According to PBE+D3(BJ), Se (P3_121) has a unit cell volume (3 atoms) of 73.34 Å³.
According to r²SCAN, MgCuAu2 (P4/mmm) has a unit cell volume (4 atoms) of 63.56 Å³ and a volume per atom of 15.89 Å³.